Computed values

compound & symmetry & case & theory & energy in LDA above the mixture of its competing phases [meV per atom] \\
\hline
LaPt2Si & Cmcm & compare: mixture & LDA against the same mixture & -35 \\
Hg3Re2O8S2 & R-3m & compare: mixture & LDA against the same mixture & 119 \\
CaSi(OH)6 & R3 & compare: mixture & LDA against the same mixture & 69 \\
TaCo2Ni7 & P4/nmm & compare: mixture & LDA against the same mixture relaxed again & 33 \\
ErOs3B2 & P6/mmm & compare: mixture & LDA against the same mixture & 15 \\
NaAgTiF6 & P-31c & compare: mixture & LDA against the same mixture & 36 \\
LiLuGe2O6 & P-31c & compare: mixture & LDA against the same mixture & 53 \\
2H-LaBr2 & - & compare: mixture & LDA against the same mixture & 82 \\
KRh4Zn2P2 & P4/mmm & compare: mixture & LDA against the same mixture & 55 \\
ordered WTe1.5Se0.5 & R3m & compare: mixture & LDA against the same mixture & 27 \\
AlOF & Pmmn & compare: mixture & LDA against the same mixture & 70 \\
AcNiSb & P6_3/mmc & compare: mixture & LDA against the same mixture & -18 \\
Li3(N3)Br2 & C2/m & compare: mixture & LDA against the same mixture & -5 \\
Ti2RhIrBi2 & P-4m2 & compare: mixture & LDA against the same mixture & 62 \\
Hf3Ni3Sb4 & I-43d & compare: mixture & LDA against the same mixture & -2 \\
UMnSbN & P4/nmm & compare: mixture & LDA against the same mixture & 81 \\
Ca2Be2ZrN4 & P21/c & compare: mixture & LDA against the same mixture & 48 \\
Sr3MgV2O9 & P-3m1 & compare: mixture & LDA against the same mixture & 43 \\
CsAl2F7 & Cmcm & compare: mixture & LDA against the same mixture & 12 \\